[r2SCAN+rVV10] Cu(001) bonded to β-silicon nitride-structured Si3N4(10−10) (remark: this method failed its lab check): work of separation = 1.95 J/m², work of adhesion (at most twice the metal's surface energy) = 1.95 J/m², contact angle = 92 degrees
[r2SCAN+rVV10] Pm-3m HoTl(100) on P-3m1 Tm2O2S(01-11) (remark: this method failed a lab check: work of separation): work of separation = 1.96 J/m²
[r2SCAN+rVV10] Ca2Ta2O7(100) [Fd-3m] on top of NdN(100) [Fm-3m]: work of separation = 1.75 J/m², shortest distance across = 1.95 Å, interface dipole = 2.37 eV
[r2SCAN+rVV10] Al4CO4(010) [Cmc2_1] on top of MoS2(0001) [P6_3/mmc]: work of separation = 0.245 J/m², shortest distance across = 2.94 Å, interface dipole = -0.207 eV
[r2SCAN+rVV10] TaN(100) [Fm-3m] on top of LaSe(100) [Fm-3m]: work of separation = 1.18 J/m², shortest distance across = 2.54 Å, contact potential = 0.842 eV
[r2SCAN+rVV10] RbAlF4(001) [P4/mbm] on top of MgTe(10-10) [P6_3mc]: work of separation = 0.09 J/m², shortest distance across = 3.86 Å, interface dipole = -0.04 eV
[r2SCAN+rVV10] W(100) [Pm-3n] on top of Nb3Au(100) [Pm-3n]: work of separation = 6.57 J/m², shortest distance across = 2.50 Å, contact potential = 1.04 eV
[r2SCAN+rVV10] Zn(0001) bonded to Hf-terminated SrHfO3(101) (remark: this method failed a lab check: a work of adhesion's change between two substrates): work of separation = 0.850 J/m², work of adhesion (at most twice the metal's surface energy) = 0.851 J/m², contact angle = 61.7 degrees
[r2SCAN+rVV10] YN(100) [Fm-3m] on top of PbTiO3(100) [Pm-3m]: work of separation = 1.47 J/m², shortest distance across = 1.94 Å, interface dipole = -1.27 eV
[r2SCAN+rVV10] Pt(111) bonded to rutile-structured SiO2(110) (remark: this method failed a lab check: a work of adhesion's change between two substrates): work of separation = 0.91 J/m², work of adhesion (at most twice the metal's surface energy) = 0.91 J/m², contact angle = 124 degrees
[r2SCAN+rVV10] ScPd3(100) [Pm-3m] on top of MgB7(010) [Imma] (remark: this method failed a lab check: work of separation): work of separation = 2.99 J/m²
[r2SCAN+rVV10] Pm-3m YbHg(110) on C2/m Ta2Te3(20-1): work of separation = 1.15 J/m², shortest distance across = 2.92 Å, contact potential = -1.35 eV
[r2SCAN+rVV10] P6/mmm VB2(10-11) on Pnma CoB(110): work of separation = 3.84 J/m², shortest distance across = 1.69 Å, contact potential = -0.58 eV
[r2SCAN+rVV10] Cu(111) bonded to corundum-structured In2O3(0001) (remark: this method failed a lab check: a work of adhesion's change between two substrates): work of separation = 1.33 J/m², work of adhesion (at most twice the metal's surface energy) = 1.33 J/m², contact angle = 106 degrees
[r2SCAN+rVV10] Re(0001) [P6_3/mmc] on top of Pr2O2S(0001) [P-3m1] (remark: this method failed a lab check: work of separation): work of separation = 1.41 J/m²
[r2SCAN+rVV10] ZrO2(111) [Fm-3m] on top of AgScO2(0001) [R-3m]: work of separation = 0.96 J/m², shortest distance across = 2.03 Å, interface dipole = 0.00 eV
[r2SCAN+rVV10] Pt2Te3(0001) [R-3m] on top of Ni2In3(10-10) [P-3m1]: work of separation = 1.05 J/m², shortest distance across = 2.44 Å, contact potential = 0.29 eV
[r2SCAN+rVV10] Tl(10-11) [P6_3/mmc] on top of La(0001) [P6_3/mmc]: work of separation = 1.66 J/m², shortest distance across = 3.27 Å, contact potential = 0.34 eV
[r2SCAN+rVV10] CoGe2(201) [Cmce] on top of PrMg(110) [Pm-3m]: work of separation = 2.60 J/m², shortest distance across = 2.62 Å, contact potential = 1.34 eV
[r2SCAN+rVV10] Ta(110) bonded to β-gallia-structured Al2O3(100) (remark: this method failed a lab check: a work of adhesion's change between two substrates): work of separation = 0.790 J/m², work of adhesion (at most twice the metal's surface energy) = 0.792 J/m², contact angle = 136 degrees
[r2SCAN+rVV10] InTaO4(010) [P2/c] on top of ZrO2(100) [Pca2_1]: work of separation = 2.58 J/m², shortest distance across = 2.15 Å, interface dipole = -0.66 eV
[r2SCAN+rVV10] Ni3Sn4(20-1) [C2/m] on top of HfSiO4(100) [I4_1/amd] (remark: this method failed a lab check: work of separation): work of separation = 0.61 J/m²
[r2SCAN+rVV10] MoO3(100) [Pnma] on top of CdSe(110) [F-43m]: work of separation = 0.23 J/m², shortest distance across = 2.77 Å, interface dipole = 0.94 eV
[r2SCAN+rVV10] Al(111) [Fm-3m] on top of PdCu3(111) [Pm-3m]: work of separation = 3.37 J/m², shortest distance across = 2.37 Å, contact potential = -0.723 eV
[r2SCAN+rVV10] RbTmS2(0001) [R-3m] on top of BN(110) [F-43m]: work of separation = 0.27 J/m², shortest distance across = 3.17 Å, interface dipole = -2.18 eV
[r2SCAN+rVV10] VH2(110) [Fm-3m] on top of MgTe2(110) [Pa-3] (remark: this method failed a lab check: work of separation): work of separation = 1.37 J/m²
[r2SCAN+rVV10] Pnnm CuSe2(101) on Fd-3m TiW(100) [bcc (100)]: work of separation = 4.51 J/m², shortest distance across = 2.50 Å, contact potential = 1.45 eV
[r2SCAN+rVV10] La2Si2O7(011) [P2_1/c] on top of SiC(110) [F-43m]: work of separation = 1.13 J/m², shortest distance across = 1.64 Å, interface dipole = -2.91 eV
[r2SCAN+rVV10] BaCu2O2(100) [I4_1/amd] on top of CaNb2O6(100) [Pbcn]: work of separation = 1.24 J/m², shortest distance across = 1.84 Å, interface dipole = 2.15 eV
[r2SCAN+rVV10] Ag(111) [Fm-3m] on top of Cr2O3(0001) [R-3c] (remark: this method failed a lab check: work of separation): work of separation = 1.10 J/m²
[r2SCAN+rVV10] P63/mmc Ru(10-10) on P-31m Ta2N(10-10), fit 4: work of separation = 4.81 J/m², shortest distance across = 2.11 Å, contact potential = 0.624 eV
[r2SCAN+rVV10] SnF3(111) [Fm-3m] on top of CaSnO3(01-12) [R-3]: work of separation = 1.15 J/m², shortest distance across = 2.01 Å, interface dipole = 1.09 eV